DFT results

formula & space group & case & experiment & theory & remark & result \\
\hline
Cd$_{2}$Hg$_{4}$Se$_{5}$S & Cm, monoclinic & - & - & r2SCAN+D4 & doubtful: the gap is so narrow that the bands may be crossed or inverted & computed E$_{gap}$ 0.04 eV \\
SnSiGe2 & Pmm2 & - & - & DFT (LDA) & - & average volume per atom 24.2 Å3/atom \\
MgCoSi & P4/nmm, tetragonal & - & - & DFT-r2SCAN & - & wavelength of the reflectance dip 440 nm; reflectance at the dip 38 % \\
Li$_{2}$ZnTi$_{3}$O$_{8}$ & P2$_{1}$3, cubic & biaxially strained by +0.8% in the (001) plane & unstrained Li2ZnTi3O8 (P4332): static permittivity = 26.68 (ceramic, microwave frequency, molten-salt powder, sintered at 975 C) & DFT-PBEsol & - & static dielectric constant κ 31.8 \\
Cs$_{2}$CdSnTe$_{4}$ & C2/c, monoclinic & - & - & DFT-HSE06 & - & computed lowest direct bandgap 1.35 eV; computed E$_{g}$^SOC 1.22 eV \\
Cs$_{2}$CuNbSe$_{4}$ & Fddd, orthorhombic & - & - & r2SCAN+rVV10 & - & hole effective mass along a 0.94 m_0; effective hole mass parallel to b 6.2 m_0; hole effective mass along [001] 22 m_0 \\
Ba$_{3}$In$_{2}$P$_{4}$ & Pnnm, orthorhombic & - & - & r2SCAN+rVV10 & - & band center ε_3p − E$_{VBM}$ of occupied P states -1.67 eV \\
Y$_{2}$Pt$_{3}$Al$_{4}$Si & P$\bar{4}$m2, tetragonal & - & - & DFT-r2SCAN & - & electric field gradient V$_{zz}$ at Y 5.40 ×10²¹ V/m²; Y quadrupolar asymmetry parameter η$_{Q}$ 0.39; electric field gradient V$_{zz}$ at Si -4.20 ×10²¹ V/m²; Si quadrupolar asymmetry parameter η$_{Q}$ 0.00 \\
ε-TiO & - & Pd$_{Ti}$ (6-fold site), 1 in every 18 substituted & - & DFT-PBEsol & - & average DOS within approximately ±0.4 eV of the Fermi level 0.289 states/eV per atom \\
Ba2Sc2O5 & Ima2 & - & - & DFT-r2SCAN & - & effective mass of electrons 0.82 m_0 \\
CsRbH2Te2 & Pm & - & - & DFT-PBEsol & - & enthalpy of formation -0.52 eV per atom \\
(001) Sr$_{2}$Au surface & Pnnm, orthorhombic & film thickness 9.0 Å & - & DFT-HSE06 & - & work function φ 2.64 eV \\